Simulation summary

r2SCAN+rVV10 predicts that rhombohedral AcSI (space group #166) has an energy above the hull (EAH) of 20 meV/atom, a cohesion energy of 5.04 eV atom⁻¹, a volumetric mass density of 5.61 g cm⁻³ and a formation energy with SOC of -2.239 eV atom⁻¹. r2SCAN+rVV10 predicts that C6H8Li2O4 (space group P-1) has an energy above the hull (EAH) of 77 meV/atom, a cohesion energy of 4.77 eV atom⁻¹ and a volumetric mass density of 1.51 g cm⁻³. r2SCAN predicts that tetragonal RbK(N3)2 (space group #97) has an energy above the hull (EAH) of 5 meV/atom, a cohesion energy of 3.97 eV atom⁻¹ and a volumetric mass density of 2.47 g cm⁻³. r2SCAN predicts that Na5InS4 (space group P21/m) has an energy above the hull (EAH) of 0.0 meV/atom, a cohesion energy of 3.19 eV atom⁻¹ and a volumetric mass density of 2.56 g cm⁻³. r2SCAN predicts that monoclinic CsNa2HgF6 (space group #12) has an energy above the hull (EAH) of 67 meV/atom, a cohesion energy of 3.13 eV atom⁻¹, a volumetric mass density of 5.15 g cm⁻³ and a formation energy with SOC of -2.283 eV atom⁻¹. r2SCAN gives tetragonal SrEuCu2Se2F2 (space group #99) an energy above the hull (EAH) of 21 meV/atom, a cohesion energy of 4.55 eV atom⁻¹ and a volumetric mass density of 6.52 g cm⁻³. r2SCAN gives orthorhombic SnWO4 (space group #52) an energy above the hull (EAH) of 2 meV/atom, a cohesion energy of 5.79 eV atom⁻¹, a volumetric mass density of 7.36 g cm⁻³ and a formation energy with SOC of -2.008 eV atom⁻¹. In the lab, SnWO4 (phase not stated) shows a formation enthalpy of -1163 kJ/mol (298 K). r2SCAN predicts that monoclinic Ca6Si2NH (space group #14) has an energy above the hull (EAH) of 0.0 meV/atom, a cohesion energy of 3.63 eV atom⁻¹ and a volumetric mass density of 2.34 g cm⁻³. r2SCAN predicts that cubic Cd2TiO4 (space group #227) has an energy above the hull (EAH) of 49 meV/atom, a cohesion energy of 4.73 eV atom⁻¹ and a volumetric mass density of 6.15 g cm⁻³. r2SCAN+rVV10 gives tetragonal Tl4HgCl6 (space group #128) an energy above the hull (EAH) of 0.0 meV/atom, a cohesion energy of 2.77 eV atom⁻¹, a volumetric mass density of 6.69 g cm⁻³ and a formation energy with SOC of -1.064 eV atom⁻¹. r2SCAN gives tetragonal Ba5Ho8Zn4O21 (space group #87) (remark: 4f levels left out) an energy above the hull (EAH) of 0.0 meV/atom and a volumetric mass density of 8.12 g cm⁻³. r2SCAN+rVV10 gives orthorhombic HfSnSe3 (space group #62) an energy above the hull (EAH) of 1 meV/atom, a cohesion energy of 4.77 eV atom⁻¹, a volumetric mass density of 6.61 g cm⁻³ and a formation energy with SOC of -1.112 eV atom⁻¹. r2SCAN predicts that trigonal CaPaWO6 (space group #163) has an energy above the hull (EAH) of 183 meV/atom, a cohesion energy of 6.79 eV atom⁻¹, a volumetric mass density of 7.15 g cm⁻³ and a formation energy with SOC of -3.073 eV atom⁻¹. r2SCAN+rVV10 predicts that orthorhombic CsLiThTe3 (space group #63) has an energy above the hull (EAH) of 0.0 meV/atom, a cohesion energy of 4.15 eV atom⁻¹, a volumetric mass density of 5.61 g cm⁻³ and a formation energy with SOC of -1.437 eV atom⁻¹. r2SCAN+rVV10 predicts that triclinic C11H16N2O3 (space group #2) has an energy above the hull (EAH) of 146 meV/atom, a cohesion energy of 4.67 eV atom⁻¹ and a volumetric mass density of 1.38 g cm⁻³. r2SCAN predicts that cubic KAlO2 has an energy above the hull (EAH) of 80 meV/atom, a cohesion energy of 5.26 eV atom⁻¹ and a volumetric mass density of 2.56 g cm⁻³. r2SCAN gives Tl3Cu2O4 (space group C2/c) an energy above the hull (EAH) of 36 meV/atom, a cohesion energy of 3.52 eV atom⁻¹, a volumetric mass density of 8.55 g cm⁻³ and a formation energy with SOC of -0.657 eV atom⁻¹. r2SCAN+rVV10 gives C4H6N2O3 (space group P212121) an energy above the hull (EAH) of 396 meV/atom, a cohesion energy of 4.49 eV atom⁻¹ and a volumetric mass density of 1.64 g cm⁻³. r2SCAN+rVV10 gives Tl3Pu3TiS8 (space group R-3m) an energy above the hull (EAH) of 41 meV/atom, a cohesion energy of 4.67 eV atom⁻¹, a volumetric mass density of 6.78 g cm⁻³ and a formation energy with SOC of -1.444 eV atom⁻¹. r2SCAN+rVV10 predicts that monoclinic TlHgICl2 (space group #11) has an energy above the hull (EAH) of 40 meV/atom, a cohesion energy of 2.25 eV atom⁻¹, a volumetric mass density of 6.53 g cm⁻³ and a formation energy with SOC of -0.776 eV atom⁻¹. r2SCAN+U predicts that triclinic CoSb(PO4)2 (space group #2) has an energy above the hull (EAH) of 60 meV/atom, a volumetric mass density of 4.12 g cm⁻³ and a formation energy with SOC of -2.041 eV atom⁻¹. r2SCAN predicts that rhombohedral Ag3In3SnS8 (space group #166) has an energy above the hull (EAH) of 35 meV/atom, a cohesion energy of 3.38 eV atom⁻¹, a volumetric mass density of 5.47 g cm⁻³ and a formation energy with SOC of -0.531 eV atom⁻¹. r2SCAN predicts that monoclinic LiEuMo2O8 (space group #13) has an energy above the hull (EAH) of 20 meV/atom, a cohesion energy of 5.59 eV atom⁻¹ and a volumetric mass density of 5.32 g cm⁻³. r2SCAN gives SrGaO(BO3) (space group Pbam) an energy above the hull (EAH) of 5 meV/atom, a cohesion energy of 5.86 eV atom⁻¹ and a volumetric mass density of 3.74 g cm⁻³. r2SCAN+rVV10 gives triclinic C13H10BrN3O2 (space group #2) an energy above the hull (EAH) of 290 meV/atom, a cohesion energy of 5.12 eV atom⁻¹ and a volumetric mass density of 1.81 g cm⁻³. r2SCAN+rVV10 predicts that C4H2Cl2N4O3 (space group P21/c) has an energy above the hull (EAH) of 591 meV/atom, a cohesion energy of 4.41 eV atom⁻¹ and a volumetric mass density of 1.98 g cm⁻³. r2SCAN+U gives PbFe3(P2O7)2 (space group P21/c) an energy above the hull (EAH) of 0.0 meV/atom, a volumetric mass density of 4.56 g cm⁻³ and a formation energy with SOC of -2.229 eV atom⁻¹. r2SCAN+rVV10 predicts that monoclinic LuBr3 (space group #12) has an energy above the hull (EAH) of 0.0 meV/atom, a cohesion energy of 4.32 eV atom⁻¹ and a volumetric mass density of 5.27 g cm⁻³. As measured, LuBr3 (R-3) has a density of 5.17 g/cm³ (given as specific gravity). r2SCAN predicts that KCa2NpO6 (space group R3) has an energy above the hull (EAH) of 72 meV/atom, a cohesion energy of 5.52 eV atom⁻¹, a volumetric mass density of 4.74 g cm⁻³ and a formation energy with SOC of -2.918 eV atom⁻¹. r2SCAN predicts that monoclinic BiGa2BO6 (space group #15) has an energy above the hull (EAH) of 83 meV/atom, a cohesion energy of 5.07 eV atom⁻¹, a volumetric mass density of 6.26 g cm⁻³ and a formation energy with SOC of -1.901 eV atom⁻¹. r2SCAN predicts that half-Heusler LiAlSn (space group F-43m) has an energy above the hull (EAH) of 0.0 meV/atom, a cohesion energy of 3.04 eV atom⁻¹, a volumetric mass density of 3.85 g cm⁻³ and a formation energy with SOC of -0.233 eV atom⁻¹. r2SCAN+rVV10 gives monoclinic Rb2NdYS4 (space group #10) (remark: 4f levels left out) an energy above the hull (EAH) of 5 meV/atom and a volumetric mass density of 3.94 g cm⁻³.